Simulation summary

According to hybrid DFT (HSE06), the random-alloy phase of In1.5Ga0.5O3 [R-3c] has a theoretical band gap with SOC of 2.93 eV, a theoretical minimum vertical gap between the valence and conduction bands of 3.10 eV and a theoretical bandgap bowing coefficient b of 1.48 eV.
At the hybrid DFT (HSE06) level, Ni5GaBi [P4/mmm] shows a theoretical band gap with SOC of 0.00 eV.